DFT results

crystal & symmetry & case & functional & remark & net spin moment [μB/atom] \\
\hline
ordered CoI₀.₇₅Br₂.₂₅ & R32 & - & r2SCAN meta-GGA & - & 0.0 \\
SmTh₂SnC & P4/mmm & - & r2SCAN meta-GGA & 4f moments left out & 0.0 \\
LaB₂N₃ & P-62m & - & r2SCAN meta-GGA & - & 0.0 \\
La₂MgFeO₆ & P2₁/c & - & GGA-PBE & - & 0.2 \\
NaTmMg₂Pb₄ & I4/mmm & - & r2SCAN meta-GGA & 4f moments left out & 0.0 \\
Mg3BiSb & P3m1 & - & r2SCAN meta-GGA & - & 0.0 \\
orthorhombic VPO₄ & Cmcm & - & GGA-PBE & - & 0.0 \\
LiZr₂Tc & P4/mmm & - & r2SCAN meta-GGA & - & 0.2 \\
Li₂WO₄ & P-1 & - & GGA-PBEsol & - & 0.0 \\
Ca₂MgPN & Ima2 & - & r2SCAN meta-GGA & - & 0.0 \\
CsClO₄·H₂O & C2 & - & r²SCAN+rVV10 & - & 0.0 \\
Cs₂NiPdCl₆ & Fm-3m & - & r²SCAN+U+rVV10 & - & 0.0 \\
CoFe3O6 & P-1 & - & HSE06 hybrid DFT & - & 0.1 \\
Heusler Ni2TiGa & Fm-3m & - & r2SCAN meta-GGA & - & 0.0 \\
CaFe₂O₄ & Cmc2₁ & - & r²SCAN+U & - & 0.0 \\
Sr3V2O7 & I4/mmm & on the lattice of Sr3Hf2O7 & GGA-PBE & - & 0.2 \\